Calculated properties

According to r2SCAN+rVV10, RbSe2Br6 (C2/c) has a calculated band gap of 0.28 eV.
At the r2SCAN level, Ta2Nb3Au (P4/mmm) shows a calculated band gap of 0.00 eV.
At the HSE06 level, Y2AlAg (Fm-3m) shows a calculated band gap of 0.00 eV.
At the B3LYP level, M-type hexaferrite PbFe12O19 (using the r2SCAN+U-optimized structure) shows a calculated band gap of 2.76 eV. Experiment gives it a band gap of 2.3 eV.
At the r2SCAN level, Li4PbPtO6 (C2) shows a calculated band gap of 2.04 eV.
According to r2SCAN+U, Li4Mn3O7 (P-1) has a calculated band gap of 1.47 eV.
According to DSH, AgHgSI (Pmma) (+2.4% biaxial strain parallel to (001)) has a calculated band gap of 2.80 eV.
At the HSE06 level, CaAg2GeS4 (I-42m) (uniaxial strain ∥ [001]: -1%) shows a calculated band gap of 1.08 eV.
According to HSE12s, La2CdZnSbPO2 (I212121) has a calculated band gap of 1.43 eV.
According to LDA, PtSi2 (Fm-3m) (cell parameters taken from NiSi2) has a calculated band gap of 0.00 eV.
At the r2SCAN level, RaMg2S3 (Immm) shows a calculated band gap of 2.68 eV.
According to r2SCAN+rVV10, CsYBe2Br8 (R-3) has a calculated band gap of 3.63 eV.
According to AM05, RbNaMgO2 (C2/c) (at 5 GPa) has a calculated band gap of 3.19 eV.
According to HSE06+D3(BJ), InBi4Se7 (P-3m1) has a calculated band gap of 0.00 eV.
According to HSE06, HgVBr3 (P-1) has a calculated band gap of 0.34 eV.
At the G0W0 with spin-orbit coupling level, SrIn2AsP (P-3m1) shows a calculated band gap of 0.74 eV.